First-principles data

formula & symmetry & functional & result \\
\hline
SrYO(BO$_{3}$) & P$\bar{6}$2m & DFT (r2SCAN) & conventional cell volume (21 atoms) 298.8 Å³ \\
C$_{16}$H$_{14}$O$_{4}$ & Cc & r²SCAN+rVV10 & conventional cell volume (Z = 4) 1217 Å³ \\
zircon scandium vanadate & - & hybrid DFT (HSE06) & conventional cell volume 281.6 Å³; number of atoms in the cell 24 \\
Ni2SbTe & P-6m2 & r²SCAN+rVV10 & conventional cell volume 69.92 Å³; number of formula units Z 1; volume per atom 17.48 Å³ \\
Fe3Ni & P4/mmm & DFT (PBEsol) & conventional cell volume 44.24 Å³; number of atoms in the cell 4 \\
hexagonal molybdenum ditelluride & - & r²SCAN+rVV10 & conventional cell volume 154.1 Å³; number of atoms in the cell 6 \\
BaSrCu$_{2}$O$_{3}$ & P$\bar{1}$ & DFT (r2SCAN) & conventional cell volume 276.8 Å³; number of atoms in the cell 14; volume per atom 19.77 Å³ \\
Hf2SnC MAX phase & P63/mmc & AM05 & conventional cell volume 135.3 Å³; number of atoms in the cell 8 \\
Mo$_{2}$WO$_{9}$ & Cmmm & MACE-MPA-0 (machine-learned potential) & conventional cell volume (24 atoms) 374.2 Å³ \\
thulium(III) sulfide & Pnma & DFT (r2SCAN) & conventional cell volume (Z = 4) 411.4 Å³ \\
ullmannite-type IrBiS & - & DFT (r2SCAN) & conventional cell volume 237.2 Å³; number of formula units Z 4 \\
K$_{4}$Cd$_{2}$PbSn & Amm2 & DFT (r2SCAN) & conventional cell volume (Z = 2) 612.6 Å³ \\
SnSi$_{5}$CGe$_{5}$ & P3m1 & DFT (PBEsol) & conventional cell volume 245.0 Å³; number of atoms in the cell 12 \\
Sn$_{2}$Ge$_{3}$Te$_{5}$ & Immm & PET-OMAD-S (machine-learned potential) & conventional cell volume 554.9 Å³; number of formula units Z 2 \\
BaCoCu$_{2}$ & R$\bar{3}$m & PET-OMat-S (machine-learned potential) & conventional cell volume (hexagonal axes, Z = 3) 253.1 Å³; volume per atom 21.09 Å³ \\
Pt4GeSi3 & Pm & PET-OMat-S (machine-learned potential) & conventional cell volume 125.5 Å³; number of atoms in the cell 8 \\
KNi4F12 & R-3 & r²SCAN+U & conventional cell volume (hexagonal axes) 620.2 Å³; number of atoms in the cell 51 \\
Cd$_{2}$GeS$_{4}$ & I$\bar{4}$2m & r²SCAN+rVV10 & conventional cell volume 346.8 Å³; number of formula units Z 2; volume per atom 24.77 Å³ \\
CsAcSe$_{2}$ & P6$_{3}$/mmc & TPSS & conventional cell volume (8 atoms) 313.1 Å³ \\
ScMoN$_{3}$ & Ama2 & r²SCAN+rVV10 & conventional cell volume 259.3 Å³; number of formula units Z 4 \\
CdGa$_{4}$P$_{4}$Se & R3m & DFT (PBEsol) & conventional cell volume (hexagonal axes) 642.8 Å³; number of formula units Z 3 \\
CaVF$_{5}$ & C2/c & PBE+U & conventional cell volume 424.8 Å³; number of atoms in the cell 28; volume per atom 15.17 Å³ \\
ZnCd$_{2}$C$_{3}$N$_{6}$ & C2/m & MS-B86bl & conventional cell volume (24 atoms) 307.4 Å³ \\
Sc$_{2}$CS & R$\bar{3}$m & DFT (r2SCAN) & conventional cell volume (hexagonal axes, 12 atoms) 183.1 Å³ \\
CaPbMgWO$_{6}$ & Pc & r²SCAN+rVV10 & conventional cell volume 241.2 Å³; number of formula units Z 2 \\
YPdPtIn & P$\bar{3}$m1 & DFT (r2SCAN) & conventional cell volume (8 atoms) 161.8 Å³ \\
HfThI$_{8}$ & I$\bar{4}$m2 & DFT (PBEsol) & conventional cell volume 737.3 Å³; number of atoms in the cell 20; volume per atom 36.86 Å³ \\
kesterite-type copper zinc silicon sulfide & - & DFT (PBEsol) & conventional cell volume 281.4 Å³; number of atoms in the cell 16 \\
Sb$_{2}$Se & Cmm2 & r²SCAN+rVV10 & conventional cell volume 338.5 Å³; number of atoms in the cell 12 \\
InAlPSb & P$\bar{4}$m2 & DFT (r2SCAN) & conventional cell volume 218.4 Å³; number of formula units Z 2; volume per atom 27.30 Å³ \\
CaLuZn$_{4}$ & F$\bar{4}$3m & PET-OMat-S (machine-learned potential) & conventional cell volume 460.7 Å³; number of formula units Z 4 \\
PdRh$_{2}$ & Immm & MACE-MPA-0 (machine-learned potential) & conventional cell volume 87.10 Å³; number of formula units Z 2 \\